Computed values

We ran rev-vdW-DF2 on rhombohedral S2 Se2 Sn1 W1 (space group R3m) and found that its formation enthalpy is -0.3 eV atom⁻¹.
We ran PBEsol on triclinic Al8 C2 O5 S3 (space group P1) and found that its formation enthalpy is -1.7 eV atom⁻¹.
When tetragonal Ga1 Pt9 Ti2 (space group P4/mmm) is calculated with r²SCAN, the formation enthalpy is -0.8 eV atom⁻¹.
When monoclinic Rh1 Sb1 Y4 (space group P21/m) is calculated with r²SCAN, the formation enthalpy is -0.8 eV atom⁻¹.
When alpha-Cs2CdI4 (space group P21/m) is calculated with PET-MAD-S 1.6+D3(BJ) (machine-learned potential), the formation enthalpy is -1.6 eV atom⁻¹.
We ran LDA on RuCoCuAl (space group P4mm) (remark: doubtful: it includes the strain energy of another functional's geometry) and found that its formation enthalpy is -0.1 eV atom⁻¹.
We ran r²SCAN+rVV10 on Sr5P3H (space group P63/mcm) and found that its formation enthalpy is -1.2 eV atom⁻¹.
We ran PET-OMAD-S (machine-learned potential) on Pt2CdGa (space group P4/mmm) and found that its formation enthalpy is -0.5 eV atom⁻¹.
When rhombohedral Ca7 Ge2 S6 (space group R-3m) is calculated with r²SCAN+rVV10, the formation enthalpy is -2.1 eV atom⁻¹.
When thortveitite-type Sc2Ge2O7 is calculated with LDA, the formation enthalpy is -2.9 eV atom⁻¹.
We ran r²SCAN+rVV10 on triclinic C20H20F6O4PS8 (space group P-1) and found that its formation enthalpy is -0.4 eV atom⁻¹.
When CsScTe2 (space group R-3m) is calculated with LAK (remark: doubtful: it includes the strain energy of another functional's geometry), the formation enthalpy is -1.4 eV atom⁻¹.
When monoclinic F3 I1 Mn2 (space group Cm) is calculated with rVV10 (remark: not the ground state), the formation enthalpy is -1.8 eV atom⁻¹.
We ran r²SCAN on rhombohedral Au1 Cl6 Ta1 (space group R-3) and found that its formation enthalpy is -1.2 eV atom⁻¹.
When tetragonal Ga1 Li1 Se4 Zn2 (space group I-42m) is calculated with r²SCAN, the formation enthalpy is -1.0 eV atom⁻¹.
We ran r²SCAN on hexagonal B4 Co11 Pr3 (space group P6/mmm) and found that its formation enthalpy is -0.2 eV atom⁻¹.